Calculated properties

Within HSE06 + spin-orbit coupling, holes in BaTe2 (I4/mcm) is found to have a (S²σ/τ)_max at T = 300 K of 3.8 ×10¹⁰ W/(m K² s), a (S²σ/τ)_max at T = 600 K of 11 ×10¹⁰ W/(m K² s) and a (S²σ/τ)_max at T = 900 K of 21 ×10¹⁰ W/(m K² s).

Within r2SCAN + spin-orbit coupling, valence-band holes in Cs<sub>3</sub>Mg<sub>2</sub>Cl<sub>7</sub> (I4/mmm) (remark: The holes are so heavy that they may hop rather than move in bands, which the calculation assumes) is found to have a (S²σ/τ)_max at T = 300 K of 18 ×10¹⁰ W/(m K² s), a (S²σ/τ)_max at T = 600 K of 24 ×10¹⁰ W/(m K² s) and a (S²σ/τ)_max at T = 900 K of 27 ×10¹⁰ W/(m K² s).

Within r2SCAN + spin-orbit coupling, electrons in the conduction band of rock-salt zinc oxide (Fm-3m) is found to have a (S²σ/τ)_max at T = 300 K of 1.9 ×10¹⁰ W/(m K² s), a (S²σ/τ)_max at T = 600 K of 5.3 ×10¹⁰ W/(m K² s) and a (S²σ/τ)_max at T = 900 K of 9.6 ×10¹⁰ W/(m K² s).

Electrons in the conduction band of Ba<sub>3</sub>Ge<sub>6</sub>O<sub>9</sub>N<sub>4</sub> (P3) was studied in HSE06 + spin-orbit coupling, where its (S²σ/τ)_max at T = 300 K equals 2.6 ×10¹⁰ W/(m K² s), its (S²σ/τ)_max at T = 600 K equals 7.1 ×10¹⁰ W/(m K² s) and its (S²σ/τ)_max at T = 900 K equals 13 ×10¹⁰ W/(m K² s).

Electrons in K6MgO4 (P63mc) was studied in HSE06 + spin-orbit coupling, where its (S²σ/τ)_max at T = 300 K equals 3.0 ×10¹⁰ W/(m K² s), its (S²σ/τ)_max at T = 600 K equals 7.8 ×10¹⁰ W/(m K² s) and its (S²σ/τ)_max at T = 900 K equals 13 ×10¹⁰ W/(m K² s).

Electrons in the conduction band of C-type lutetium oxide was studied in HSE06 + spin-orbit coupling, where its (S²σ/τ)_max at T = 300 K equals 2.7 ×10¹⁰ W/(m K² s), its (S²σ/τ)_max at T = 600 K equals 7.4 ×10¹⁰ W/(m K² s) and its (S²σ/τ)_max at T = 900 K equals 13 ×10¹⁰ W/(m K² s).

Electrons in the conduction band of MgGaRhO<sub>4</sub> (Imma) was studied in HSE06 + spin-orbit coupling, where its (S²σ/τ)_max at T = 300 K equals 9.9 ×10¹⁰ W/(m K² s), its (S²σ/τ)_max at T = 600 K equals 31 ×10¹⁰ W/(m K² s) and its (S²σ/τ)_max at T = 900 K equals 55 ×10¹⁰ W/(m K² s).

Electrons in the conduction band of Hg<sub>3</sub>Se<sub>2</sub>S (Cc) was studied in r2SCAN + spin-orbit coupling (remark: The undoped crystal's own electrons and holes change the coefficient by 10 μV/K or more up to 10¹⁸ per cm³ at 300 K, up to 10¹⁹ at 600 K and up to 10¹⁹ at 900 K, and the second set's often at heavier doping and lower temperature too. Those values hang on the gap, and on giving electrons and holes the same relaxation time. r2SCAN can close a real gap. HSE06 gives these bands no gap), where its (S²σ/τ)_max at T = 300 K equals 0.92 ×10¹⁰ W/(m K² s), its (S²σ/τ)_max at T = 600 K equals 2.6 ×10¹⁰ W/(m K² s) and its (S²σ/τ)_max at T = 900 K equals 5.2 ×10¹⁰ W/(m K² s).

Within r2SCAN + spin-orbit coupling, valence-band holes in strontium zirconium selenide (Pnma) (remark: The undoped crystal's own electrons and holes change the coefficient by 10 μV/K or more up to 10¹⁸ per cm³ at 600 K and up to 10¹⁹ at 900 K, and the second set's often at heavier doping and lower temperature too. Those values hang on the gap, and on giving electrons and holes the same relaxation time. r2SCAN usually makes a gap too narrow. HSE06 gives these bands a gap of 0.69 eV) is found to have a (S²σ/τ)_max at T = 300 K of 3.0 ×10¹⁰ W/(m K² s), a (S²σ/τ)_max at T = 600 K of 8.8 ×10¹⁰ W/(m K² s) and a (S²σ/τ)_max at T = 900 K of 16 ×10¹⁰ W/(m K² s).

Electrons in the conduction band of Bi<sub>3</sub>GaO<sub>6</sub> (Cmc2<sub>1</sub>) was studied in r2SCAN + spin-orbit coupling, where its (S²σ/τ)_max at T = 300 K equals 5.7 ×10¹⁰ W/(m K² s), its (S²σ/τ)_max at T = 600 K equals 12 ×10¹⁰ W/(m K² s) and its (S²σ/τ)_max at T = 900 K equals 17 ×10¹⁰ W/(m K² s).

Within HSE06 + spin-orbit coupling, holes in Li2SnSe3 (Cc) is found to have a peak thermoelectric power factor per relaxation time at 300 K for a thermopower magnitude of 100 μV/K or more of 4.7 ×10¹⁰ W/(m K² s).

Within HSE06 + spin-orbit coupling, holes in ZnSO4 (Pnma) is found to have a (S²σ/τ)_max at T = 300 K of 17 ×10¹⁰ W/(m K² s), a (S²σ/τ)_max at T = 600 K of 33 ×10¹⁰ W/(m K² s) and a (S²σ/τ)_max at T = 900 K of 38 ×10¹⁰ W/(m K² s).